| Formula | Space group | System | Method | Remark | Result |
|---|---|---|---|---|---|
| MnFePt2 | Cmmm | - | r²SCAN | - | total magnetic moment per atom 0.00 μB/atom |
| Hf2Sc4CuAu | Pmmm | (1+1) SL | r²SCAN | - | density 7.973 g/cm3; average nearest-neighbor distance ⟨d_NN⟩ 2.950 Å; lattice parameter along the a axis 3.203 Å; cell parameter along the b axis 6.406 Å; lattice parameter c 8.092 Å; mean interatomic distance between copper and its 12 nearest neighbouring atoms 2.975 Å |
| CsAgZnCl5 | C2/c | - | r2SCAN+rVV10 | - | electric field gradient V_zz at Zn -3.59 ×10²¹ V/m²; η_Q(Zn) 0.72; abs(C_Q) for Zn 10.6 MHz; highest NQR transition frequency for Zn 2.93 MHz |
| Na2MnTiS4 | P2/m | - | r²SCAN | - | number of electrons in occupied 3d states per Mn atom 5.3; barycentre of the filled part of the Mn 3d band referenced to the Fermi energy -3.12 eV; number of electrons in occupied 3d states per Ti atom 2.5; barycentre of the filled part of the Ti 3d band referenced to the Fermi energy -3.43 eV; number of electrons in occupied 3p states per S atom 5.0; barycentre of the filled part of the S 3p band referenced to the Fermi energy -3.30 eV |
| Mg30MnAlO32 | P4/mmm | - | r2SCAN+U | - | N_3d(E_F) of Mn in states/(eV·Mn atom) 1.24; N_3p(E_F) of Al in states/(eV·Al atom) 0.003; N_2p(E_F) of O in states/(eV·O atom) 0.002 |
| Ag3Te2S | Cmcm | - | r2SCAN+rVV10 | - | real part of the relative permittivity at 633 nm 6.1; imaginary dielectric function ε_2(633 nm) 5.3 |
| Ba2HfTe2S2 | I4/mmm | temperature: 300 K | r2SCAN+rVV10 | - | wavenumber below which modes carry 50% of the heat in a polycrystal with 100 nm grains 57 cm⁻¹; wavenumber below which modes carry 90% of the heat in a polycrystal with 100 nm grains 148 cm⁻¹ |
| LaMg8Ag4 | I4/mmm | - | r²SCAN | - | real part of the relative permittivity at 633 nm -14; imaginary dielectric function ε_2(633 nm) 16 |
| Pa(SeO3)2F | C2/c | - | r²SCAN | has imaginary modes; without LO-TO splitting | maximum zone-center phonon frequency (no LO-TO splitting) 902 cm⁻¹ |
| KCuZrS3 | Cmcm | - | r²SCAN | - | bulk modulus B 44 GPa |
| Ti4Ni3Rh | R-3m | - | r²SCAN | - | electric field gradient V_zz at Rh -3.17 ×10²¹ V/m²; η_Q(Rh) 0.00 |
| diindium triselenide (In2Se3) | I41md | - | r2SCAN+rVV10 and r2SCAN | signs depend on the cell's orientation | piezoelectric constant e15 -0.14 C/m2; piezoelectric constant e31 -0.15 C/m2; piezoelectric constant e33 0.10 C/m2 |
| NaLi2NpO4 | I-4m2 | 237Np Mössbauer resonance | r²SCAN | - | isomer shift at Np nuclei (NpAl2 standard) -35 mm/s |
| MnCo4Sn6 | Cm | - | r²SCAN | - | bare plasma frequency ω_pl 1.85 eV; Fermi velocity v_F (rms) 2.40 ×10⁵ m/s; resistivity–mean free path product (ρλ) 38.8 ×10⁻¹⁶ Ω m²; ħω_p,min 1.23 eV; maximum Drude plasma frequency 2.13 eV; ρλ product along the best axis 30.9 ×10⁻¹⁶ Ω m² |
| calcium hexafluoroarsenate (Ca(AsF6)2) | P-4m2 | electrons in the conduction band | r2SCAN with spin–orbit coupling | - | Seebeck coefficient S at T = 900 K and doping concentration 1e+18 cm⁻³ -615 μV/K; Seebeck coefficient S at T = 900 K and doping concentration 1e+19 cm⁻³ -417 μV/K; Seebeck coefficient S at T = 900 K and doping concentration 1e+20 cm⁻³ -226 μV/K; Seebeck coefficient S at T = 900 K and doping concentration 1e+21 cm⁻³ -71 μV/K |
| MnMoN | Pmn21 | - | r²SCAN | - | bulk modulus B 201 GPa |